Calculated properties

Formula  Space group  Functional  Result
Y2TiIr3Ge4  P-4m2, tetragonal  r2SCAN meta-GGA  volume of the conventional unit cell 180.9 Å³; number of formula units Z 1
tungsten trioxide (WO3)  Pm-3m, cubic  HSE06 hybrid DFT  volume of the unit cell 54.11 Å³; number of formula units Z 1
ilmenite sodium niobate  -  SevenNet-0 (machine-learned potential)  volume of the unit cell (hexagonal axes, Z = 6) 405.1 Å³; volume per atom 13.50 Å³
FeTiTaO6  P42nm, tetragonal  r²SCAN+U  volume of the unit cell (18 atoms) 196.2 Å³
wurtzite CuCl  P63mc  SevenNet-l3i5 (machine-learned potential)  volume of the unit cell (Z = 2) 78.75 Å³
Al3PAs2  P3m1  PET-MAD-S 1.6+D3(BJ) (machine-learned potential)  volume of the unit cell (6 atoms) 130.7 Å³
YMnC2  Amm2, orthorhombic  GGA-PBEsol  cell volume V (8 atoms) 96.64 Å³
Y6N5F  C2/m, monoclinic  r2SCAN meta-GGA  unit cell volume 352.8 Å³; number of formula units Z 2